| Formula | Symmetry | Theory | Result |
|---|---|---|---|
| rhombohedral Y4C2Te | R-3m | r2SCAN+rVV10 | average net Bader charge per Y atom 1.52 e; average net Bader charge per C atom -2.37 e; average net Bader charge per Te atom -1.33 e |
| K3Ce2PaSe6 | C2/m | r2SCAN+rVV10 | average net Bader charge per K atom 0.80 e; average net Bader charge per Ce atom 1.75 e; average net Bader charge per Pa atom 2.02 e; average net Bader charge per Se atom -1.32 e |
| tetragonal Ca2Zn4InGa3 | P-4m2 | DFT (r2SCAN) | average net Bader charge per Ca atom 1.40 e; average net Bader charge per Zn atom -0.30 e; average net Bader charge per In atom -0.12 e; average net Bader charge per Ga atom -0.49 e |
| monoclinic Ag3AmF8 | C2/m | DFT (r2SCAN) | average net Bader charge per Ag atom 1.01 e; average net Bader charge per Am atom 2.64 e; average net Bader charge per F atom -0.71 e |
| monoclinic Mo15N16 | Cm | DFT (r2SCAN) | average net Bader charge per Mo atom 1.54 e; average net Bader charge per N atom -1.44 e |
| tetragonal PtCuAu | I4mm | DFT (r2SCAN) | average net Bader charge per Pt atom -0.27 e; average net Bader charge per Cu atom 0.41 e; average net Bader charge per Au atom -0.13 e |
| rhombohedral Ba2MgPd | R3m | r2SCAN+rVV10 | average net Bader charge per Ba atom 0.75 e; average net Bader charge per Mg atom 0.89 e; average net Bader charge per Pd atom -2.38 e |
| monoclinic C23H19N3S2 | C2 | r2SCAN+rVV10 | average net Bader charge per C atom 0.10 e; average net Bader charge per H atom 0.06 e; average net Bader charge per N atom -1.23 e; average net Bader charge per S atom 0.06 e |
| orthorhombic TlTaV2O8 | Pnma | DFT (r2SCAN) | average net Bader charge per Tl atom 0.87 e; average net Bader charge per Ta atom 3.10 e; average net Bader charge per V atom 2.29 e; average net Bader charge per O atom -1.07 e |
| tetragonal BaLaAu2 | P4/mmm | DFT (r2SCAN) | average net Bader charge per Ba atom 1.20 e; average net Bader charge per La atom 1.52 e; average net Bader charge per Au atom -1.36 e |
| Ca2Rh | C2/m | DFT (r2SCAN) | average net Bader charge per Ca atom 1.17 e; average net Bader charge per Rh atom -2.33 e |
| tetragonal MgZn2F6 | P4_2/mnm | DFT (r2SCAN) | average net Bader charge per Mg atom 1.80 e; average net Bader charge per Zn atom 1.53 e; average net Bader charge per F atom -0.81 e |